Cs3Y3PuS8 in R-3m was studied in r²SCAN+rVV10, where its hull distance equals 8 meV per atom, its cohesive energy E_c equals 5.02 eV/atom, its ρ_calc equals 4.25 g/cc and its formation enthalpy with spin-orbit coupling equals -2.109 eV/atom.
Within r²SCAN, BaYSi4N7 in P63mc (temperature: 300 K) is found to have an a-axis lattice thermal conductivity of a single 100 nm grain of 5.2 W/m·K, a b-axis lattice thermal conductivity of a single 100 nm grain of 5.2 W/m·K and a lattice thermal conductivity along the c axis within a single 100 nm grain of 5.4 W/m·K.
La2Cu2Si in Cmmm was studied in r²SCAN, where its Drude plasma energy ħΩ_p equals 3.29 eV, its v_F,rms equals 3.92 ×10⁵ m/s, its product of electrical resistivity ρ and carrier mean free path λ equals 19.0 ×10⁻¹⁶ Ω m², its smallest intraband plasma frequency equals 3.06 eV, its maximum plasma frequency equals 3.59 eV and its resistivity–mean free path product along the best axis equals 16.5 ×10⁻¹⁶ Ω m².
A substitutional Li impurity at the Zn site paired with a Ga vacancy defect (LiZn–VGa) in InGaZnO4 in P2/m (ordered arrangement of the alloy atoms) was studied in HSE (remark: Li_Zn–v_Ga(0) can rearrange into a lower defect; Li_Zn–v_Ga can rearrange into a lower defect; the host may rearrange around v_Ga(0); v_Ga can rearrange into a lower defect), where its pair binding energy (energy released on pairing) for Fermi energy at mid-gap equals 0.63 eV and its pair binding energy (energy released on pairing) for neutral defects equals 1.53 eV.
Within HSE, CuSnAsSb in R3m (remark: doubtful: it includes the strain energy of another functional's geometry) is found to have a formation enthalpy of 0.10 eV/atom.
Within r²SCAN, a-Fe39Co34B27 (at.%) (remark: a learned potential made the glass) is found to have a volumetric mass density of 7.643 g/cc, an average number of nearest neighbors per atom of 12.11, an average bond length d_avg of 2.400 angstrom and an energy of formation from the elements of -0.029 eV/atom.
Within r²SCAN+U, K2CoV2O7 in P-421m (temperature: 300 K) is found to have a frequency at which the normalised accumulated lattice thermal conductivity for 100 nm crystallites reaches 50% of 47 cm-1.
CuAgSb2O4 in Pmn21 was studied in MACE-MPA-0 (machine-learned potential) (remark: doubtful: it relaxed to a cell whose proportions differ from the given one's by over 8%; without LO-TO splitting), where its highest-frequency Γ mode without LO–TO splitting equals 539 cm-1.
Nb4AuIn in Cmmm was studied in r²SCAN, where its shear modulus G equals 62.4 GPa, its Young's modulus equals 166 GPa, its transverse contraction ratio equals 0.33, its ρ_calc equals 10.3 g/cc, its hydrostatic bulk modulus equals 164 GPa and its universal elastic anisotropy (A_U) equals 0.30.
Within r²SCAN+rVV10, melt-quenched amorphous (HfO2)0.953(Lu2O3)0.047 (remark: a learned potential made the glass) is found to have a volumetric mass density of 9.497 g/cc, a Young's modulus of 150.488 GPa, a cation coordination number (mean) of 6.436, an average bond length d_avg of 2.120 angstrom and an energy of formation from the elements of -3.739 eV/atom.
Ge on B's site in Sr3Ge2B6O16 in P-1 (site 2i at 0.27 0.74 0.3) was studied in DD-RSH-CAM, where its transition level ε(+/−) measured from the VBM equals 5.84 eV and its transition level ε(+/−) measured down from the CBM equals 3.11 eV.
Within r²SCAN, Y3Ru2Al9 in Immm is found to have a ρ × λ (worst axis) of 29.3 ×10⁻¹⁶ Ω m².
Within r²SCAN, CaY2PdO6 in P21/c is found to have a shear modulus G of 62.7 GPa, a Young's modulus of 165 GPa, a transverse contraction ratio of 0.31, a ρ_calc of 5.56 g/cc, a hydrostatic bulk modulus of 143 GPa and a universal elastic anisotropy (A_U) of 0.59.
Within r²SCAN, Ca2Ag3Au2 in C2/m is found to have a ρ × λ (worst axis) of 17.9 ×10⁻¹⁶ Ω m².
Within r²SCAN, Cu2ZnAs2S3 in Amm2 is found to have a volume of 19.4 Å3/atom.
Zn3N2 in Pnma was studied in r²SCAN, where its magnetic moment per atom equals 0.00 μB per atom.